First-principles data

| Formula | Symmetry | System | Functional | Result |
|---|---|---|---|---|
| ordered Sr$_{0.8}$Ca$_{0.2}$O | I4/m | - | GW (G0W0 from r2SCAN) | theoretical least direct gap 5.86 eV; quasiparticle weight at valence top 0.76; quasiparticle weight at conduction bottom 0.85; theoretical band gap with spin-orbit coupling 5.73 eV; theoretical least direct gap with spin-orbit coupling 5.83 eV |
| chalcopyrite InAgTe$_2$ | - | +0.75% uniaxial strain along [110] | PET-MAD-S 1.6 (machine-learned potential) | lowest optical phonon at the zone centre (negative if imaginary) 29.22 cm⁻¹ |
| C14H10Ag2N2O9 | C2/c | - | r2SCAN+SOC | valence spin splitting 0.00 meV; valence spin splitting coefficient α 0.00 eV Å; conduction spin splitting 0.00 meV; conduction spin splitting coefficient α 0.00 eV Å |
| GaAl$_2$InBAs$_5$ | Cm | +2% biaxial strain in the (001) plane | MACE-MPA-0 (machine-learned potential) | lowest optical phonon at the zone centre (negative if imaginary) 53.49 cm⁻¹ |